Ra2OsO5(OH) (Cm) was studied in HSE06, where its maximum absolute local magnetic moment on Os (atomic-sphere integration) equals 0.38 Bohr magnetons and its maximum absolute local magnetic moment on O (atomic-sphere integration) equals 0.11 Bohr magnetons.